Simulation summary

HSE06+SOC gives Ir1 S1 Sb1 (Pca21, no. 29) a undoped Seebeck coefficient (900 K) of -138 μV/K.
r²SCAN+SOC gives Ti3Ni4Bi2Sb2 (I-42m) (remark: The undoped crystal's own electrons and holes change the coefficient by 10 μV/K or more up to 10¹⁹ per cm³ at 600 K and up to 10²⁰ at 900 K, and the second set's often at heavier doping and lower temperature too. Those values, of which some even have their sign reversed, hang on the gap, and on giving electrons and holes the same relaxation time. HSE06 gives these bands a gap of 0.63 eV) a undoped Seebeck coefficient (300 K) of 171 μV/K, a undoped Seebeck coefficient (600 K) of 26 μV/K and a undoped Seebeck coefficient (900 K) of -37 μV/K.
r²SCAN+SOC predicts that Pt1 Se4 Sn1 (P2/m, no. 10) (remark: The undoped crystal's own electrons and holes change the coefficient by 10 μV/K or more up to 10¹⁸ per cm³ at 600 K and up to 10¹⁹ at 900 K, and the second set's often at heavier doping and lower temperature too. Those values hang on the gap, and on giving electrons and holes the same relaxation time. r2SCAN usually makes a gap too narrow. HSE06 gives these bands a gap of 0.86 eV) has a undoped Seebeck coefficient (300 K) of 99 μV/K, a undoped Seebeck coefficient (600 K) of 15 μV/K and a undoped Seebeck coefficient (900 K) of -16 μV/K.
r²SCAN+SOC gives CaGe2 (P63mc) (remark: The undoped crystal's own electrons and holes change the coefficient by 10 μV/K or more up to 10²⁰ per cm³ at 300 K, up to 10²⁰ at 600 K and up to 10²⁰ at 900 K, and the second set's often at heavier doping and lower temperature too. Those values, of which some even have their sign reversed, hang on the overlap, and on giving electrons and holes the same relaxation time. r2SCAN can close a real gap. HSE06 gives these bands no gap) a undoped Seebeck coefficient (a, 300 K) of -55 μV/K, a undoped Seebeck coefficient (a, 600 K) of -90 μV/K, a undoped Seebeck coefficient (a, 900 K) of -109 μV/K, a undoped Seebeck coefficient (c, 300 K) of -11 μV/K, a undoped Seebeck coefficient (c, 600 K) of -12 μV/K and a undoped Seebeck coefficient (c, 900 K) of -5 μV/K.
HSE06+SOC gives As1 Ga3 Se3 (Cm, no. 8) a undoped Seebeck coefficient (best conducting, 900 K) of -234 μV/K, a undoped Seebeck coefficient (second, 900 K) of -745 μV/K and a undoped Seebeck coefficient (third, 900 K) of -686 μV/K.
r²SCAN+SOC gives In2 S6 Zn3 (P3m1, no. 156) (remark: The undoped crystal's own electrons and holes change the coefficient by 10 μV/K or more up to 10¹⁹ per cm³ at 600 K and up to 10¹⁹ at 900 K, and the second set's often at heavier doping and lower temperature too. Those values, of which some even have their sign reversed, hang on the gap, and on giving electrons and holes the same relaxation time. r2SCAN usually makes a gap too narrow. HSE06 gives these bands a gap of 0.74 eV) a undoped Seebeck coefficient (300 K) of -357 μV/K, a undoped Seebeck coefficient (600 K) of -165 μV/K and a undoped Seebeck coefficient (900 K) of -100 μV/K.
r²SCAN+SOC gives As1 Mg1 P1 Sn1 (I212121, no. 24) a undoped Seebeck coefficient (900 K) of -430 μV/K.
r²SCAN+SOC predicts that Ca2 N1 P1 Zn1 (P21/m, no. 11) has a undoped Seebeck coefficient (best conducting, 600 K) of 757 μV/K, a undoped Seebeck coefficient (best conducting, 900 K) of 532 μV/K, a undoped Seebeck coefficient (second, 600 K) of -144 μV/K, a undoped Seebeck coefficient (second, 900 K) of -92 μV/K, a undoped Seebeck coefficient (third, 600 K) of -261 μV/K and a undoped Seebeck coefficient (third, 900 K) of -256 μV/K.
HSE06+SOC gives Bi2 Ge2 Se5 (P-3m1, no. 164) a undoped Seebeck coefficient (a, 300 K) of -83 μV/K, a undoped Seebeck coefficient (c, 300 K) of 389 μV/K, a undoped Seebeck coefficient (c, 600 K) of 429 μV/K and a undoped Seebeck coefficient (c, 900 K) of 379 μV/K.
r²SCAN+SOC gives K2 Se3 (Cmc21, no. 36) (remark: The undoped crystal's own electrons and holes change the coefficient by 10 μV/K or more up to 10¹⁹ per cm³ at 900 K, and the second set's often at heavier doping and lower temperature too. Those values, of which some even have their sign reversed, hang on the gap, and on giving electrons and holes the same relaxation time. r2SCAN usually makes a gap too narrow. HSE06 gives these bands a gap of 1.49 eV) a undoped Seebeck coefficient (a, 600 K) of -714 μV/K, a undoped Seebeck coefficient (a, 900 K) of -525 μV/K, a undoped Seebeck coefficient (b, 600 K) of 150 μV/K, a undoped Seebeck coefficient (b, 900 K) of 138 μV/K, a undoped Seebeck coefficient (c, 600 K) of -443 μV/K and a undoped Seebeck coefficient (c, 900 K) of -372 μV/K.
r²SCAN+SOC gives Al2 Cu2 S1 Te3 (C2, no. 5) a undoped Seebeck coefficient (900 K) of -373 μV/K.
HSE06+SOC gives Al2 As4 Sr3 (C2/c, no. 15) a undoped Seebeck coefficient (900 K) of 271 μV/K.